We ran r2SCAN+U and HSE06 on Co-Cl boracite (Co3B7O13Cl) in R3c, #161 and found that its frequency of the strongest IR mode is 996 cm-1, its maximum IR mode intensity is 2922 km/mol, its total IR intensity is 21336 km/mol and its ωLO,max is 1413 cm-1.
When CrPuO3 in Pnma, #62 is calculated with r2SCAN+U and HSE06, the frequency of the strongest IR mode is 581 cm-1, the maximum IR mode intensity is 615 km/mol, the total IR intensity is 4770 km/mol and the ωLO,max is 720 cm-1.
When scheelite-type BaWO4 in I41/a is calculated with DFT (r2SCAN), the frequency of the strongest IR mode is 811 cm-1, the maximum IR mode intensity is 1921 km/mol, the total IR intensity is 3493 km/mol and the ωLO,max is 901 cm-1.
When CaYAl3O7 in Cmm2 is calculated with DFT (r2SCAN), the frequency of the strongest IR mode is 794 cm-1, the maximum IR mode intensity is 1057 km/mol, the total IR intensity is 7866 km/mol and the ωLO,max is 968 cm-1.
When LiNdTi2O6 in Pmc21 is calculated with DFT (r2SCAN), the frequency of the strongest IR mode is 263 cm-1, the maximum IR mode intensity is 2021 km/mol, the total IR intensity is 15607 km/mol and the ωLO,max is 872 cm-1.
We ran DFT (r2SCAN) on La2SiO4Te in Pbcm, #57 and found that its frequency of the strongest IR mode is 902 cm-1, its maximum IR mode intensity is 1079 km/mol, its total IR intensity is 6636 km/mol and its ωLO,max is 947 cm-1.
We ran r2SCAN+rVV10 and r2SCAN on LaInGeS4 in P21, #4 and found that its frequency of the strongest IR mode is 224 cm-1, its maximum IR mode intensity is 381 km/mol, its total IR intensity is 2596 km/mol and its ωLO,max is 417 cm-1.
We ran r2SCAN+rVV10 and HSE06 on BaGdCl5 in C2/c and found that its frequency of the strongest IR mode is 123 cm-1, its maximum IR mode intensity is 226 km/mol, its total IR intensity is 1249 km/mol and its ωLO,max is 288 cm-1.
We ran r2SCAN+rVV10 and r2SCAN on KSb2 in C2/m and found that its frequency of the strongest IR mode is 133 cm-1, its maximum IR mode intensity is 70.4 km/mol, its total IR intensity is 212 km/mol and its ωLO,max is 172 cm-1.
When LiGeTaO5 in P21/c, #14 is calculated with DFT (r2SCAN), the frequency of the strongest IR mode is 714 cm-1, the maximum IR mode intensity is 1440 km/mol, the total IR intensity is 9199 km/mol and the ωLO,max is 971 cm-1.
When Hf(AsO4)F in C2/m, #12 is calculated with DFT (r2SCAN), the frequency of the strongest IR mode is 743 cm-1, the maximum IR mode intensity is 1116 km/mol, the total IR intensity is 5395 km/mol and the ωLO,max is 1056 cm-1.
We ran DFT (r2SCAN) on HfAs2O7 in C2/c, #15 and found that its frequency of the strongest IR mode is 847 cm-1, its maximum IR mode intensity is 2106 km/mol, its total IR intensity is 8734 km/mol and its ωLO,max is 1011 cm-1.
We ran r2SCAN+U and HSE06 on La2ZnCoO6 in R-3, #148 and found that its frequency of the strongest IR mode is 591 cm-1, its maximum IR mode intensity is 1866 km/mol, its total IR intensity is 8821 km/mol and its ωLO,max is 681 cm-1.
When ScGa7N8 in Cm, #8 is calculated with DFT (r2SCAN), the frequency of the strongest IR mode is 509 cm-1, the maximum IR mode intensity is 4816 km/mol, the total IR intensity is 15378 km/mol and the ωLO,max is 740 cm-1.
We ran r2SCAN and HSE06 on NaNpO2(CO3) in Pmn21, #31 and found that its frequency of the strongest IR mode is 1507 cm-1, its maximum IR mode intensity is 2070 km/mol, its total IR intensity is 5197 km/mol and its ωLO,max is 1616 cm-1.
We ran r2SCAN+rVV10 and r2SCAN on Ag2CdSnS4 in I-42m and found that its frequency of the strongest IR mode is 329 cm-1, its maximum IR mode intensity is 615 km/mol, its total IR intensity is 1918 km/mol and its ωLO,max is 356 cm-1.